Computed values

TlI (Cmcm) | DFT (r2SCAN) | volume of the conventional unit cell (8 atoms): 321.3 Å³
ZnAl₂O₄ spinel | DFT (r2SCAN) | volume of the conventional unit cell: 527.5 Å³ | number of atoms in the cell: 56
Y₃CBi (Cmmm) | DFT (r2SCAN) | volume of the conventional unit cell: 486.4 Å³ | number of atoms in the cell: 20
Tl₂HfO₃ (Pnma) | DFT (r2SCAN) | volume of the conventional unit cell (Z = 4): 523.4 Å³
Cu₂ZnSiTe₂Se₂ (P1) | DFT (PBEsol) | volume of the conventional unit cell (Z = 2): 373.3 Å³ | volume per atom: 23.33 Å³
CrMn₂C (Pnma) | DFT (PBE) | volume of the conventional unit cell (Z = 4): 149.3 Å³
W₃Nb (Pm3̄m) | PET-MAD-S 1.6 (machine-learned potential) | volume of the conventional unit cell (4 atoms): 66.75 Å³
Sc6Ni3PtCu6 (P-6) | DFT (r2SCAN) | volume of the conventional unit cell: 255.7 Å³ | number of atoms in the cell: 16 | volume per atom: 15.98 Å³
CdPbTeO₆ (P312) | r²SCAN0 | volume of the conventional unit cell: 118.6 Å³ | number of formula units Z: 1
cubic GeTe (Fm3̄m) | SevenNet-l3i5 (machine-learned potential) | volume of the conventional unit cell (8 atoms): 217.3 Å³
ScPtRhIn (F4̄3m) | SCAN | volume of the conventional unit cell: 265.8 Å³ | number of formula units Z: 4
LiRhAl₂ (Fm3̄m) | DFT-LDA | volume of the conventional unit cell: 209.9 Å³ | number of formula units Z: 4
ScZrRuCo (P4mm) | PET-OMat-S (machine-learned potential) | volume of the conventional unit cell: 65.82 Å³ | number of formula units Z: 1
Cs2TiW3O12 (R-3m) | DFT (r2SCAN) | volume of the conventional unit cell (hexagonal axes, 54 atoms): 813.2 Å³
Ru₂TiGe (Fm3̄m) | DFT (PBE) | volume of the conventional unit cell: 225.0 Å³ | number of formula units Z: 4
C₁₀H₁₃N₂O₇Re (P1̄) | r²SCAN+rVV10 | volume of the conventional unit cell (66 atoms): 623.0 Å³ | volume per atom: 9.440 Å³
Mg16TiSn15O48 (R3) | r²SCANh | volume of the conventional unit cell (hexagonal axes, 240 atoms): 2669 Å³ | volume per atom: 11.12 Å³
SnSe3 (P21/m) | r²SCAN+rVV10 | volume of the conventional unit cell: 212.1 Å³ | number of atoms in the cell: 8
In₂CrF₄ (P2/m) | r²SCAN+U+rVV10 | volume of the conventional unit cell (7 atoms): 114.3 Å³
Al₄PAsSb₂ (R3m) | PET-MAD-S 1.6 (machine-learned potential) | volume of the conventional unit cell (hexagonal axes): 610.9 Å³ | number of formula units Z: 3 | volume per atom: 25.46 Å³
CdAlSbS (R3m) | hybrid DFT (HSE06) | volume of the conventional unit cell (hexagonal axes, 12 atoms): 328.2 Å³
Cs₂SrSnGeSe₄ (Cm) | DFT (PBEsol) | volume of the conventional unit cell (18 atoms): 585.5 Å³
Lu₂Te₃ (Fddd) | PET-OMAD-S (machine-learned potential) | volume of the conventional unit cell: 2518 Å³ | number of atoms in the cell: 80
bcc Ta | DFT (PBEsol) | volume of the conventional unit cell: 35.39 Å³ | number of atoms in the cell: 2 | volume per atom: 17.69 Å³
Fe₃SnAl₂ (P4/mmm) | HSE03 (remark: doubtful) | volume of the conventional unit cell (Z = 1): 93.00 Å³
InAl₄P₃As₂ (I4̄m2) | DFT (PBEsol) | volume of the conventional unit cell: 445.9 Å³ | number of atoms in the cell: 20 | volume per atom: 22.29 Å³
Cd₂NF (P3̄m1) | DFT (PBE) | volume of the conventional unit cell: 61.46 Å³ | number of atoms in the cell: 4 | volume per atom: 15.36 Å³
cubic Laves phase EuRh₂ | MACE-MPA-0 (machine-learned potential) | volume of the conventional unit cell (Z = 8): 449.0 Å³
Sc₂AsPS₈ (P1) | vdW-DF2 | volume of the conventional unit cell (Z = 1): 293.8 Å³
CsNa₂As (Fm3̄m) | HSEsol | volume of the conventional unit cell (Z = 4): 444.9 Å³
BaOsSbO₆ (P312) | DFT (PBEsol) | volume of the conventional unit cell (Z = 1): 139.6 Å³ | volume per atom: 15.51 Å³
MoCu₂Al (F4̄3m) | MACE-MPA-0 (machine-learned potential) | volume of the conventional unit cell (Z = 4): 214.4 Å³